[r2SCAN+rVV10] LiClO2 [P42/ncm]: unit cell volume = 218.6 Å³, number of atoms in the cell = 16, volume per atom = 13.66 Å³
[r2SCAN] La3B2N3 [P2/m]: unit cell volume = 127.1 Å³, number of atoms in the cell = 8
[r2SCAN] La3SnN2 [I4/mmm]: unit cell volume (Z = 2) = 295.5 Å³
[r2SCAN] LaNi2Si [R-3m]: unit-cell volume (hexagonal axes, 12 atoms) = 208.3 Å³
[r2SCAN+rVV10] K2TaCl4F2 [C2/m]: unit cell volume = 418.7 Å³, number of atoms in the cell = 18
[PBEsol] La2MgZnN [P4/mmm]: unit cell volume = 109.5 Å³, number of atoms in the cell = 5, volume per atom = 21.90 Å³
[r2SCANh] hexagonal FeGe [P6/mmm]: cell volume V (Z = 3) = 91.68 Å³, volume per atom = 15.28 Å³
[PET-MAD-S 1.6 (machine-learned potential)] BaSrNiSbO6 [F-43m]: unit cell volume (Z = 4) = 501.6 Å³
[r2SCAN] CaAu3Sn2 [Pnma]: cell volume V (Z = 4) = 578.6 Å³
[AM05] In [Cmcm]: cell volume V = 103.3 Å³, number of atoms in the cell = 4
[HSE06] CsNa2TaS4 [I-42m]: volume of the unit cell (16 atoms) = 480.3 Å³
[r2SCAN] Ba2Bi2O5 [Pbam]: unit cell volume = 326.3 Å³, number of atoms in the cell = 18, volume per atom = 18.13 Å³